First-principles data

DFT (r2SCAN) gives monoclinic Au₄InGe [No. 12] an electronic DOS at the Fermi energy of 0.28 per eV per atom.

DFT (r2SCAN) gives monoclinic La₃Co₄Ga₂ [No. 12] an electronic DOS at the Fermi energy of 0.62 per eV per atom.